First-principles data

[DFT-r2SCAN] LaRuAl5 (P4/mmm), 99Ru Mössbauer spectrum: Ru Mössbauer isomer shift with respect to ruthenium metal = -0.18 mm/s, Ru quadrupole coupling constant = -0.16 mm/s, ruthenium electric field gradient (V_zz) = -2.09 ×10²¹ V/m², quadrupole asymmetry parameter for ruthenium = 0.00
[DFT-r2SCAN] rhombohedral V₂RuN (R3m, No. 160), 99Ru Mössbauer spectrum: Ru Mössbauer isomer shift with respect to ruthenium metal = 0.01 mm/s, Ru quadrupole coupling constant = -0.42 mm/s, ruthenium electric field gradient (V_zz) = -5.40 ×10²¹ V/m², quadrupole asymmetry parameter for ruthenium = 0.00
[DFT-r2SCAN] SrGeRuO6 (P-31c), 99Ru Mössbauer spectrum: Ru Mössbauer isomer shift with respect to ruthenium metal = 0.31 mm/s, Ru quadrupole coupling constant = -0.90 mm/s, ruthenium electric field gradient (V_zz) = -11.6 ×10²¹ V/m², quadrupole asymmetry parameter for ruthenium = 0.13
[DFT-r2SCAN] triclinic RuMo₂S₄ (P-1, No. 2), 99Ru Mössbauer spectrum: Ru Mössbauer isomer shift with respect to ruthenium metal = -0.33 mm/s, Ru quadrupole coupling constant = -0.26 mm/s, ruthenium electric field gradient (V_zz) = -3.33 ×10²¹ V/m², quadrupole asymmetry parameter for ruthenium = 0.90